[r²SCAN+U] MnOF (space group Pm): unit cell volume (Z = 8) = 267.4 Å³, volume per atom = 11.14 Å³
[GGA-PBEsol] tetragonal Hg2ZnS2Se (space group I-4m2): cell volume V (12 atoms) = 290.4 Å³